Computed values

formula & symmetry & system & method & remark & result & expt. \\
\hline
melt-quenched amorphous Ge0.27Te0.17Se0.56 & - & - & r2SCAN+rVV10 & a learned potential made the glass & density 4.42 g cm⁻³ & - \\
Sn5S3Se2 & R-3m & - & PBEsol & - & density 5.703 g cm⁻³; mean nearest-neighbour distance 2.904 Å; length of lattice vector a 4.120 Å; lattice parameter c 50.37 Å; mean bond length between the Sn site and its 6 nearest neighbours 2.912 Å & - \\
SrB2O5H2 & P212121 & non-spin-polarized & r2SCAN+rVV10 & - & density 3.68 g cm⁻³; atomisation energy per atom 5.72 eV atom⁻¹ & - \\
amorphous Si94Mg6 oxynitride with 73% N & - & - & r2SCAN+rVV10 & a learned potential made the glass & density 2.871 g cm⁻³; Young's modulus 195.871 GPa; average number of nearest neighbors per cation 4.044; average bond distance 1.742 Å; formation energy -1.513 eV atom⁻¹ & - \\
Sr3Ca4Ag & P4/mmm & - & r2SCAN & - & density 2.58 g cm⁻³ & - \\
Mn2Sr2OS2F2 & I4/mmm & - & HSE06 & - & density 4.355 g cm⁻³; mean nearest-neighbour distance 2.389 Å; length of lattice vector a 4.095 Å; lattice parameter c 18.34 Å; mean bond length between the S site and its 4 nearest neighbours 2.712 Å & - \\
Al3CuO6 & Pc & - & r2SCAN & - & density 4.59 g cm⁻³; formation energy with respect to competing phases 85 meV atom⁻¹; atomisation energy per atom 5.72 eV atom⁻¹ & - \\
Ga2Si2O7 & C2/m & - & r2SCAN & elastically unstable & density 4.47 g cm⁻³ & - \\
RuNbS4 & C2/c & - & r2SCAN+rVV10 & - & density 4.76 g cm⁻³; formation energy with respect to competing phases 72 meV atom⁻¹; atomisation energy per atom 5.21 eV atom⁻¹ & - \\
BaBe2Si2O7 & Pmn21 & - & r2SCAN & - & density 4.01 g cm⁻³; formation energy with respect to competing phases -39 meV atom⁻¹; atomisation energy per atom 6.40 eV atom⁻¹ & BaBe2Si2O7 (barylite, Pna21): density = 4.046 g/cm³ \\
GaYSrS4 & P21/m & - & r2SCAN & - & density 3.74 g cm⁻³ & - \\
melt-quenched amorphous As0.22Sb0.38Te0.4 & - & - & r2SCAN+rVV10 & a learned potential made the glass & density 5.81 g cm⁻³ & - \\